Computed values

When Ti$_2$CdC in P6$_3$/mmc, no. 194 is calculated with r2SCAN, the volume of the conventional unit cell is 119.4 Å³, the number of formula units Z is 2 and the volume per atom is 14.92 Å³.

When WSi$_4$C$_5$ in R3m, no. 160 is calculated with PBEsol, the volume of the conventional unit cell (hexagonal axes, Z = 3) is 324.8 Å³.

We ran MACE-MPA-0 (machine-learned potential) on V$_2$MoTiN$_4$ in P$\bar{6}$m2, no. 187 and found that its volume of the conventional unit cell (8 atoms) is 75.56 Å³.

When In$_2$AlSbAs$_2$ in I$\bar{4}$m2, no. 119 is calculated with PET-MAD-S 1.6 (machine-learned potential), the volume of the conventional unit cell (Z = 2) is 340.6 Å³.